DFT results

- SrMoO3(HAsO4)·H2O in C2/c: r2SCAN + spin-orbit coupling spin splitting of the valence band 0.00 meV, valence-band spin-splitting constant 0.00 eV Å, spin-orbit-induced spin splitting in the conduction band 0.00 meV, coefficient α of the linear-in-k spin splitting in the conduction band 0.00 eV Å
- C16H22La2O14P4 in P-1: r2SCAN + spin-orbit coupling spin splitting of the valence band 0.00 meV, valence-band spin-splitting constant 0.00 eV Å, spin-orbit-induced spin splitting in the conduction band 0.00 meV, coefficient α of the linear-in-k spin splitting in the conduction band 0.00 eV Å
- sodium dimolybdate in P-1: r2SCAN + spin-orbit coupling spin splitting of the valence band 0.00 meV, valence-band spin-splitting constant 0.00 eV Å, spin-orbit-induced spin splitting in the conduction band 0.00 meV, coefficient α of the linear-in-k spin splitting in the conduction band 0.00 eV Å
- K3NaZr2Te6 in C2/m: r2SCAN + spin-orbit coupling spin splitting of the valence band 0.00 meV, valence-band spin-splitting constant 0.00 eV Å, spin-orbit-induced spin splitting in the conduction band 0.00 meV, coefficient α of the linear-in-k spin splitting in the conduction band 0.00 eV Å
- GaInO3 in R-3: r2SCAN + spin-orbit coupling spin splitting of the valence band 0.00 meV, valence-band spin-splitting constant 0.00 eV Å, spin-orbit-induced spin splitting in the conduction band 0.00 meV, coefficient α of the linear-in-k spin splitting in the conduction band 0.00 eV Å
- Pb5As3O12Cl in P6_3/m: r2SCAN + spin-orbit coupling spin splitting of the valence band 0.00 meV, valence-band spin-splitting constant 0.00 eV Å, spin-orbit-induced spin splitting in the conduction band 0.00 meV, coefficient α of the linear-in-k spin splitting in the conduction band 0.00 eV Å
- Pb5SrS6 in C2/m: r2SCAN + spin-orbit coupling spin splitting of the valence band 0.00 meV, valence-band spin-splitting constant 0.00 eV Å, spin-orbit-induced spin splitting in the conduction band 0.00 meV, coefficient α of the linear-in-k spin splitting in the conduction band 0.00 eV Å
- rhodium(III) bromide in P-31c: r2SCAN + spin-orbit coupling spin splitting of the valence band 0.00 meV, valence-band spin-splitting constant 0.00 eV Å, spin-orbit-induced spin splitting in the conduction band 0.00 meV, coefficient α of the linear-in-k spin splitting in the conduction band 0.00 eV Å
- C13H14FeO5 in P-1: r2SCAN + spin-orbit coupling spin splitting of the valence band 0.00 meV, valence-band spin-splitting constant 0.00 eV Å, spin-orbit-induced spin splitting in the conduction band 0.00 meV, coefficient α of the linear-in-k spin splitting in the conduction band 0.00 eV Å
- Rb2Hg(SeO3)2 in R-3m: r2SCAN + spin-orbit coupling spin splitting of the valence band 0.00 meV, valence-band spin-splitting constant 0.00 eV Å, spin-orbit-induced spin splitting in the conduction band 0.00 meV, coefficient α of the linear-in-k spin splitting in the conduction band 0.00 eV Å
- Ba3OSeS in P21/m: r2SCAN + spin-orbit coupling spin splitting of the valence band 0.00 meV, valence-band spin-splitting constant 0.00 eV Å, spin-orbit-induced spin splitting in the conduction band 0.00 meV, coefficient α of the linear-in-k spin splitting in the conduction band 0.00 eV Å
- HgCuCsSe2 in Cmme: r2SCAN + spin-orbit coupling spin splitting of the valence band 0.00 meV, valence-band spin-splitting constant 0.00 eV Å, spin-orbit-induced spin splitting in the conduction band 0.00 meV, coefficient α of the linear-in-k spin splitting in the conduction band 0.00 eV Å
- TlN2H6Cl in C2/c: r2SCAN + spin-orbit coupling spin splitting of the valence band 0.00 meV, valence-band spin-splitting constant 0.00 eV Å, spin-orbit-induced spin splitting in the conduction band 0.00 meV, coefficient α of the linear-in-k spin splitting in the conduction band 0.00 eV Å
- KAuS5 in Ibam: r2SCAN + spin-orbit coupling spin splitting of the valence band 0.00 meV, valence-band spin-splitting constant 0.00 eV Å, spin-orbit-induced spin splitting in the conduction band 0.00 meV, coefficient α of the linear-in-k spin splitting in the conduction band 0.00 eV Å
- InAgFr2Cl6 in Fm-3m: r2SCAN + spin-orbit coupling spin splitting of the valence band 0.00 meV, valence-band spin-splitting constant 0.00 eV Å, spin-orbit-induced spin splitting in the conduction band 0.00 meV, coefficient α of the linear-in-k spin splitting in the conduction band 0.00 eV Å
- In2Pd2O7 in Fd-3m: r2SCAN + spin-orbit coupling spin splitting of the valence band 0.00 meV, valence-band spin-splitting constant 0.00 eV Å, spin-orbit-induced spin splitting in the conduction band 0.00 meV, coefficient α of the linear-in-k spin splitting in the conduction band 0.00 eV Å
- AuCs2ICl6 in I4/mmm: r2SCAN + spin-orbit coupling spin splitting of the valence band 0.00 meV, valence-band spin-splitting constant 0.00 eV Å, spin-orbit-induced spin splitting in the conduction band 0.00 meV, coefficient α of the linear-in-k spin splitting in the conduction band 0.00 eV Å
- RbSb(AsO4)2 in R-3: r2SCAN + spin-orbit coupling spin splitting of the valence band 0.00 meV, valence-band spin-splitting constant 0.00 eV Å, spin-orbit-induced spin splitting in the conduction band 0.00 meV, coefficient α of the linear-in-k spin splitting in the conduction band 0.00 eV Å
- NbInO3 in R-3: r2SCAN + spin-orbit coupling spin splitting of the valence band 0.00 meV, valence-band spin-splitting constant 0.00 eV Å, spin-orbit-induced spin splitting in the conduction band 0.00 meV, coefficient α of the linear-in-k spin splitting in the conduction band 0.00 eV Å
- Al2Te5 in Cmc2_1: r2SCAN + spin-orbit coupling spin splitting of the valence band 120 meV, valence-band spin-splitting constant 1.4 eV Å, spin-orbit-induced spin splitting in the conduction band 44 meV
- CuBiO3 in P2_1/c: r2SCAN + spin-orbit coupling spin splitting of the valence band 0.00 meV, valence-band spin-splitting constant 0.00 eV Å, spin-orbit-induced spin splitting in the conduction band 0.00 meV, coefficient α of the linear-in-k spin splitting in the conduction band 0.00 eV Å
- C12H10F3N3O in P-1: r2SCAN + spin-orbit coupling spin splitting of the valence band 0.00 meV, valence-band spin-splitting constant 0.00 eV Å, spin-orbit-induced spin splitting in the conduction band 0.00 meV, coefficient α of the linear-in-k spin splitting in the conduction band 0.00 eV Å
- C12H10N2O5Pb in Cc: r2SCAN + spin-orbit coupling spin splitting of the valence band 3 meV, spin-orbit-induced spin splitting in the conduction band 2 meV
- C19H15NO2S in P-1: r2SCAN + spin-orbit coupling spin splitting of the valence band 0.00 meV, valence-band spin-splitting constant 0.00 eV Å, spin-orbit-induced spin splitting in the conduction band 0.00 meV, coefficient α of the linear-in-k spin splitting in the conduction band 0.00 eV Å